First-principles data

Task: estimate the r2SCAN+rVV10 result for the face-centered cubic Al(100)/orthorhombic Ag2BaSnSe4(010) interface.
Answer: shortest distance across 2.41 Å and interface dipole -0.645 eV

Q: What does r2SCAN+rVV10 give for the cubic MgPd(110)/cubic Mg3P2(110) interface?
A: The shortest distance across is 2.58 Å and the interface dipole is 0.23 eV.

Task: estimate the r2SCAN+rVV10 result for the hexagonal TaB2(0001)/orthorhombic ZnSiN2(010) interface.
Answer: shortest distance across 2.00 Å and interface dipole 0.891 eV

Task: estimate the r2SCAN+rVV10 result for Im-3m Nb(110) on Pbam PbZrO3(100).
Answer: shortest distance across 2.09 Å and interface dipole 1.04 eV

Q: What does r2SCAN+rVV10 give for the cubic C(110)/cubic ScAuSn(110) interface?
A: The shortest distance across is 2.20 Å.

Task: estimate the r2SCAN+rVV10 result for the cubic MgAu(110)/cubic CrN(100) interface.
Answer: shortest distance across 2.21 Å and interface dipole 0.21 eV

Q: What does r2SCAN+rVV10 give for the orthorhombic Ru2Si(001)/InSe(0001) (P6_3/mmc) interface?
A: The shortest distance across is 2.36 Å and the interface dipole is -0.26 eV.

Q: What does r2SCAN+rVV10 give for the cubic NiAl(110)/anosovite-type Ta3N5(001) interface?
A: The shortest distance across is 1.94 Å and the interface dipole is 1.29 eV.

Q: What does r2SCAN+rVV10 give for the cubic C(110)/half-Heusler HoNiSb(110) interface?
A: The shortest distance across is 2.08 Å.

Q: What does r2SCAN+rVV10 give for the orthorhombic Nb3B4(001)/orthorhombic SrCaGe(100) interface?
A: The shortest distance across is 2.49 Å and the interface dipole is 2.19 eV.

Task: estimate the r2SCAN+rVV10 result for the 3C-Ag(111)/trigonal ZrS2(0001) interface.
Answer: shortest distance across 2.62 Å and interface dipole -0.71 eV

Q: What does r2SCAN+rVV10 give for the tetragonal TaAs(001)/cubic MgAg(100) interface, lattice match 2?
A: The shortest distance across is 2.67 Å and the contact potential is 0.219 eV.